First-principles data

| Formula | Symmetry | System | Method | Remark | Result |
|---|---|---|---|---|---|
| Sr3GeS4 | Pmn21 | electrons | HSE06 with spin–orbit coupling | - | thermoelectric power at 900 K and a carrier density of 1e+18 cm⁻³ -627 μV/K; thermoelectric power at 900 K and a carrier density of 1e+19 cm⁻³ -429 μV/K; thermoelectric power at 900 K and a carrier density of 1e+20 cm⁻³ -239 μV/K; thermoelectric power at 900 K and a carrier density of 1e+21 cm⁻³ -107 μV/K |
| hafnium tin oxide (HfSnO4) | No. 65 | hole carriers | r²SCAN with spin–orbit coupling | - | thermoelectric power at 900 K and a carrier density of 1e+18 cm⁻³ 723 μV/K; thermoelectric power at 900 K and a carrier density of 1e+19 cm⁻³ 525 μV/K; thermoelectric power at 900 K and a carrier density of 1e+20 cm⁻³ 329 μV/K; thermoelectric power at 900 K and a carrier density of 1e+21 cm⁻³ 155 μV/K |
| La2ReO5 | I4/m | holes | HSE06 with spin–orbit coupling | - | thermoelectric power at 900 K and a carrier density of 1e+18 cm⁻³ 795 μV/K; thermoelectric power at 900 K and a carrier density of 1e+19 cm⁻³ 596 μV/K; thermoelectric power at 900 K and a carrier density of 1e+20 cm⁻³ 398 μV/K; thermoelectric power at 900 K and a carrier density of 1e+21 cm⁻³ 194 μV/K |
| Zn4CdSe4S | No. 44 | CB electrons | HSE06 with spin–orbit coupling | - | thermoelectric power at 900 K and a carrier density of 1e+18 cm⁻³ -391 μV/K; thermoelectric power at 900 K and a carrier density of 1e+19 cm⁻³ -203 μV/K; thermoelectric power at 900 K and a carrier density of 1e+20 cm⁻³ -69 μV/K |
| LuBa2SbO6 | No. 225 | hole carriers | r²SCAN with spin–orbit coupling | - | thermoelectric power at 900 K and a carrier density of 1e+18 cm⁻³ 894 μV/K; thermoelectric power at 900 K and a carrier density of 1e+19 cm⁻³ 696 μV/K; thermoelectric power at 900 K and a carrier density of 1e+20 cm⁻³ 497 μV/K; thermoelectric power at 900 K and a carrier density of 1e+21 cm⁻³ 299 μV/K |
| bismuth tin telluride (Bi4SnTe7) | No. 164 | CB electrons | r²SCAN with spin–orbit coupling | The undoped crystal's own electrons and holes change the coefficient by 10 μV/K or more up to 10¹⁹ per cm³ at 300 K, up to 10²⁰ at 600 K and up to 10²⁰ at 900 K, and the second set's often at heavier doping and lower temperature too. Those values, of which some even have their sign reversed, hang on the gap, and on giving electrons and holes the same relaxation time. r2SCAN usually makes a gap too narrow. HSE06 gives these bands a gap of 0.06 eV | thermoelectric power at 900 K and a carrier density of 1e+20 cm⁻³ -84 μV/K |
| CdMg2SeS2 | No. 36 | hole carriers | r²SCAN with spin–orbit coupling | - | thermoelectric power at 900 K and a carrier density of 1e+18 cm⁻³ 792 μV/K; thermoelectric power at 900 K and a carrier density of 1e+19 cm⁻³ 594 μV/K; thermoelectric power at 900 K and a carrier density of 1e+20 cm⁻³ 397 μV/K; thermoelectric power at 900 K and a carrier density of 1e+21 cm⁻³ 210 μV/K |
| rubidium arsenide (Rb2As3) | No. 69 | hole carriers | HSE06 with spin–orbit coupling | - | thermoelectric power at 900 K and a carrier density of 1e+18 cm⁻³ 467 μV/K; thermoelectric power at 900 K and a carrier density of 1e+19 cm⁻³ 394 μV/K; thermoelectric power at 900 K and a carrier density of 1e+20 cm⁻³ 210 μV/K; thermoelectric power at 900 K and a carrier density of 1e+21 cm⁻³ 70 μV/K |
| CuAu-ordered GaInP2 | - | hole carriers | r²SCAN with spin–orbit coupling | - | thermoelectric power at 900 K and a carrier density of 1e+18 cm⁻³ 665 μV/K; thermoelectric power at 900 K and a carrier density of 1e+19 cm⁻³ 468 μV/K; thermoelectric power at 900 K and a carrier density of 1e+20 cm⁻³ 278 μV/K; thermoelectric power at 900 K and a carrier density of 1e+21 cm⁻³ 123 μV/K |
| Y2O2(CN2) (yttrium oxide carbodiimide) | No. 164 | CB electrons | HSE06 with spin–orbit coupling | - | thermoelectric power at 900 K and a carrier density of 1e+18 cm⁻³ -627 μV/K; thermoelectric power at 900 K and a carrier density of 1e+19 cm⁻³ -429 μV/K; thermoelectric power at 900 K and a carrier density of 1e+20 cm⁻³ -240 μV/K; thermoelectric power at 900 K and a carrier density of 1e+21 cm⁻³ -105 μV/K |
| Al3AgAs2Se2 | No. 115 | CB electrons | HSE06 with spin–orbit coupling | - | thermoelectric power at 900 K and a carrier density of 1e+18 cm⁻³ -532 μV/K; thermoelectric power at 900 K and a carrier density of 1e+19 cm⁻³ -344 μV/K; thermoelectric power at 900 K and a carrier density of 1e+20 cm⁻³ -197 μV/K; thermoelectric power at 900 K and a carrier density of 1e+21 cm⁻³ -100 μV/K |
| Ba2Zn2Sb2O | P63/mmc | holes | r²SCAN with spin–orbit coupling | The undoped crystal's own electrons and holes change the coefficient by 10 μV/K or more up to 10¹⁹ per cm³ at 900 K, and the second set's often at heavier doping and lower temperature too. Those values hang on the gap, and on giving electrons and holes the same relaxation time. r2SCAN usually makes a gap too narrow. HSE06 gives these bands a gap of 0.85 eV | thermoelectric power at 900 K and a carrier density of 1e+18 cm⁻³ 147 μV/K; thermoelectric power at 900 K and a carrier density of 1e+19 cm⁻³ 308 μV/K; thermoelectric power at 900 K and a carrier density of 1e+20 cm⁻³ 161 μV/K |
| GaBiCaB2O7 | No. 35 | CB electrons | HSE06 with spin–orbit coupling | - | thermoelectric power at 900 K and a carrier density of 1e+18 cm⁻³ -734 μV/K; thermoelectric power at 900 K and a carrier density of 1e+19 cm⁻³ -536 μV/K; thermoelectric power at 900 K and a carrier density of 1e+20 cm⁻³ -338 μV/K; thermoelectric power at 900 K and a carrier density of 1e+21 cm⁻³ -143 μV/K |
| cadmium zinc selenide (CdZnSe2) | No. 156 | hole carriers | r²SCAN with spin–orbit coupling | - | thermoelectric power at 900 K and a carrier density of 1e+18 cm⁻³ 657 μV/K; thermoelectric power at 900 K and a carrier density of 1e+19 cm⁻³ 464 μV/K; thermoelectric power at 900 K and a carrier density of 1e+20 cm⁻³ 277 μV/K; thermoelectric power at 900 K and a carrier density of 1e+21 cm⁻³ 125 μV/K |
| double perovskite calcium magnesium tungstate | - | CB electrons | r²SCAN with spin–orbit coupling | - | thermoelectric power at 900 K and a carrier density of 1e+18 cm⁻³ -804 μV/K; thermoelectric power at 900 K and a carrier density of 1e+19 cm⁻³ -606 μV/K; thermoelectric power at 900 K and a carrier density of 1e+20 cm⁻³ -408 μV/K; thermoelectric power at 900 K and a carrier density of 1e+21 cm⁻³ -217 μV/K |
| Ba2TeF2 | No. 139 | CB electrons | HSE06 with spin–orbit coupling | - | thermoelectric power at 900 K and a carrier density of 1e+18 cm⁻³ -610 μV/K; thermoelectric power at 900 K and a carrier density of 1e+19 cm⁻³ -413 μV/K; thermoelectric power at 900 K and a carrier density of 1e+20 cm⁻³ -227 μV/K; thermoelectric power at 900 K and a carrier density of 1e+21 cm⁻³ -95 μV/K |
| zirconium platinum aluminum antimonide (Zr2Pt2AlSb) | No. 122 | hole carriers | HSE06 with spin–orbit coupling | - | thermoelectric power at 900 K and a carrier density of 1e+18 cm⁻³ 716 μV/K; thermoelectric power at 900 K and a carrier density of 1e+19 cm⁻³ 545 μV/K; thermoelectric power at 900 K and a carrier density of 1e+20 cm⁻³ 348 μV/K; thermoelectric power at 900 K and a carrier density of 1e+21 cm⁻³ 161 μV/K |
| barium zinc bismuth antimonide (Ba2ZnBiSb) | No. 36 | hole carriers | HSE06 with spin–orbit coupling | - | thermoelectric power at 900 K and a carrier density of 1e+19 cm⁻³ 210 μV/K; thermoelectric power at 900 K and a carrier density of 1e+20 cm⁻³ 169 μV/K; thermoelectric power at 900 K and a carrier density of 1e+21 cm⁻³ 47 μV/K |
| SnF4 (stannic fluoride) | No. 139 | hole carriers | HSE06 with spin–orbit coupling | - | thermoelectric power at 900 K and a carrier density of 1e+18 cm⁻³ 927 μV/K; thermoelectric power at 900 K and a carrier density of 1e+19 cm⁻³ 729 μV/K; thermoelectric power at 900 K and a carrier density of 1e+20 cm⁻³ 530 μV/K; thermoelectric power at 900 K and a carrier density of 1e+21 cm⁻³ 334 μV/K |
| MgCu2GeSe4 | No. 121 | hole carriers | HSE06 with spin–orbit coupling | - | thermoelectric power at 900 K and a carrier density of 1e+18 cm⁻³ 696 μV/K; thermoelectric power at 900 K and a carrier density of 1e+19 cm⁻³ 503 μV/K; thermoelectric power at 900 K and a carrier density of 1e+20 cm⁻³ 311 μV/K; thermoelectric power at 900 K and a carrier density of 1e+21 cm⁻³ 149 μV/K |
| C6H8AgIN2 | No. 2 | hole carriers | HSE06 with spin–orbit coupling | - | thermoelectric power at 900 K and a carrier density of 1e+18 cm⁻³ 671 μV/K; thermoelectric power at 900 K and a carrier density of 1e+19 cm⁻³ 472 μV/K; thermoelectric power at 900 K and a carrier density of 1e+20 cm⁻³ 271 μV/K; thermoelectric power at 900 K and a carrier density of 1e+21 cm⁻³ 56 μV/K |
| monoclinic Cu2SiS3 | - | CB electrons | HSE06 with spin–orbit coupling | - | thermoelectric power at 900 K and a carrier density of 1e+18 cm⁻³ -682 μV/K; thermoelectric power at 900 K and a carrier density of 1e+19 cm⁻³ -486 μV/K; thermoelectric power at 900 K and a carrier density of 1e+20 cm⁻³ -305 μV/K; thermoelectric power at 900 K and a carrier density of 1e+21 cm⁻³ -156 μV/K |
| Zr3O3N2 | No. 8 | hole carriers | r²SCAN with spin–orbit coupling | - | thermoelectric power at 900 K and a carrier density of 1e+18 cm⁻³ 799 μV/K; thermoelectric power at 900 K and a carrier density of 1e+19 cm⁻³ 600 μV/K; thermoelectric power at 900 K and a carrier density of 1e+20 cm⁻³ 402 μV/K; thermoelectric power at 900 K and a carrier density of 1e+21 cm⁻³ 204 μV/K |
| Bi2Ge2S5 | No. 164 | CB electrons | r²SCAN with spin–orbit coupling | The undoped crystal's own electrons and holes change the coefficient by 10 μV/K or more up to 10¹⁹ per cm³ at 600 K and up to 10²⁰ at 900 K, and the second set's often at heavier doping and lower temperature too. Those values, of which some even have their sign reversed, hang on the gap, and on giving electrons and holes the same relaxation time. r2SCAN usually makes a gap too narrow. HSE06 gives these bands a gap of 0.62 eV | thermoelectric power at 900 K and a carrier density of 1e+18 cm⁻³ 40 μV/K; thermoelectric power at 900 K and a carrier density of 1e+19 cm⁻³ -69 μV/K; thermoelectric power at 900 K and a carrier density of 1e+20 cm⁻³ -186 μV/K; thermoelectric power at 900 K and a carrier density of 1e+21 cm⁻³ -89 μV/K |
| barium tin fluoride (BaSn2F6) | No. 15 | CB electrons | HSE06 with spin–orbit coupling | - | thermoelectric power at 900 K and a carrier density of 1e+18 cm⁻³ -748 μV/K; thermoelectric power at 900 K and a carrier density of 1e+19 cm⁻³ -549 μV/K; thermoelectric power at 900 K and a carrier density of 1e+20 cm⁻³ -351 μV/K; thermoelectric power at 900 K and a carrier density of 1e+21 cm⁻³ -154 μV/K |
| Ho-Cu-Pb compound HoCuPb | No. 186 | CB electrons | r²SCAN with spin–orbit coupling | The undoped crystal's own electrons and holes change the coefficient by 10 μV/K or more up to 10²¹ per cm³ at 300 K, up to 10²¹ at 600 K and up to 10²¹ at 900 K, and the second set's often at heavier doping and lower temperature too. Those values hang on the overlap, and on giving electrons and holes the same relaxation time. r2SCAN can close a real gap. In the DFT code and without spin-orbit coupling, HSE06 gives these bands no gap | thermoelectric power at 900 K and a carrier density of 1e+18 cm⁻³ -34 μV/K; thermoelectric power at 900 K and a carrier density of 1e+19 cm⁻³ -34 μV/K; thermoelectric power at 900 K and a carrier density of 1e+20 cm⁻³ -35 μV/K; thermoelectric power at 900 K and a carrier density of 1e+21 cm⁻³ -40 μV/K |
| strontium magnesium tungsten nitride (Sr2MgWN4) | No. 59 | CB electrons | HSE06 with spin–orbit coupling | - | thermoelectric power at 900 K and a carrier density of 1e+18 cm⁻³ -666 μV/K; thermoelectric power at 900 K and a carrier density of 1e+19 cm⁻³ -468 μV/K; thermoelectric power at 900 K and a carrier density of 1e+20 cm⁻³ -271 μV/K; thermoelectric power at 900 K and a carrier density of 1e+21 cm⁻³ -94 μV/K |
| La-Zn-Sn compound LaZnSn | No. 194 | CB electrons | HSE06 with spin–orbit coupling | - | thermoelectric power at 900 K and a carrier density of 1e+18 cm⁻³ -37 μV/K; thermoelectric power at 900 K and a carrier density of 1e+19 cm⁻³ -37 μV/K; thermoelectric power at 900 K and a carrier density of 1e+20 cm⁻³ -38 μV/K; thermoelectric power at 900 K and a carrier density of 1e+21 cm⁻³ -35 μV/K |
| yttrium iridium silicide (YIrSi3) | No. 107 | CB electrons | HSE06 with spin–orbit coupling | - | thermoelectric power at 900 K and a carrier density of 1e+18 cm⁻³ 2 μV/K; thermoelectric power at 900 K and a carrier density of 1e+19 cm⁻³ 2 μV/K; thermoelectric power at 900 K and a carrier density of 1e+20 cm⁻³ 2 μV/K; thermoelectric power at 900 K and a carrier density of 1e+21 cm⁻³ 2 μV/K |
| potassium strontium cadmium antimonide (K2SrCdSb2) | No. 26 | CB electrons | HSE06 with spin–orbit coupling | - | thermoelectric power at 900 K and a carrier density of 1e+18 cm⁻³ -386 μV/K; thermoelectric power at 900 K and a carrier density of 1e+19 cm⁻³ -224 μV/K; thermoelectric power at 900 K and a carrier density of 1e+20 cm⁻³ -105 μV/K |
| AgGaAl4S8 | P-42m | electrons | HSE06 with spin–orbit coupling | - | thermoelectric power at 900 K and a carrier density of 1e+18 cm⁻³ -683 μV/K; thermoelectric power at 900 K and a carrier density of 1e+19 cm⁻³ -486 μV/K; thermoelectric power at 900 K and a carrier density of 1e+20 cm⁻³ -299 μV/K; thermoelectric power at 900 K and a carrier density of 1e+21 cm⁻³ -141 μV/K |
| lead titanium oxide (PbTi2O5) | No. 59 | CB electrons | HSE06 with spin–orbit coupling | - | thermoelectric power at 900 K and a carrier density of 1e+18 cm⁻³ -723 μV/K; thermoelectric power at 900 K and a carrier density of 1e+19 cm⁻³ -524 μV/K; thermoelectric power at 900 K and a carrier density of 1e+20 cm⁻³ -326 μV/K; thermoelectric power at 900 K and a carrier density of 1e+21 cm⁻³ -130 μV/K |